rhombohedral Mg2SeTe [R3m, rhombohedral], temperature: 300 | Boltzmann equation in PBEsol | average lattice thermal conductivity at room temperature from the Boltzmann transport equation (PBEsol): 8.60 W/(m K) | lowest directional κL at room temperature from the PBEsol phonon Boltzmann transport equation: 7.32 W/(m K) | lattice thermal conductivity anisotropy κ_max/κ_min at room temperature (PBEsol, BTE): 1.26 | PBEsol-BTE average phonon linewidth normalized by frequency at room temperature: 1.12 % | ratio of off-diagonal to total phonon thermal conductivity at room temperature in a PBEsol BTE calculation: 0.71 %